Calculated properties

With r2SCAN+rVV10, we obtain for CuBaLi3Te3 [Pmm2] a formation energy of -1.16 eV/atom. With r2SCAN+rVV10, we obtain for Th2CBr2 [R-3m] a formation energy of -1.39 eV/atom. Calculations on Al4PAs2Sb [I-42m] with SCAN (remark: doubtful: it includes the strain energy of another functional's geometry) yield a formation energy of -0.52 eV/atom. With r2SCAN, we obtain for V8B8H [Pm] (no spin) a formation energy of -0.82 eV/atom. With r2SCAN, we obtain for ZrWN2 [Pnma] a formation energy of -1.19 eV/atom. Calculations on V2O3F3 [P1] with r2SCAN+U yield a formation energy of -2.65 eV/atom. Calculations on sodium hexafluorohafnate [P-31m] with AM05 (remark: doubtful: it includes the strain energy of another functional's geometry) yield a formation energy of -3.36 eV/atom. Calculations on Ru3ZrSc2 [P4/mmm] with r2SCAN yield a formation energy of -0.67 eV/atom. With r2SCAN, we obtain for AlIn2Zr3 [P4/mmm] a formation energy of -0.45 eV/atom. Calculations on BaWO4 [P21/c] with r2SCAN yield a formation energy of -2.84 eV/atom. In experiments on BaWO4 (I41/a), the formation enthalpy is -1703 kJ/mol, or -2.942 eV/atom (298 K). Calculations on Ba3Pd4Al2 [C2/m] with r2SCAN yield a formation energy of -0.67 eV/atom. With r2SCAN, we obtain for AmRb4F10 [C2/m] a formation energy of -2.88 eV/atom.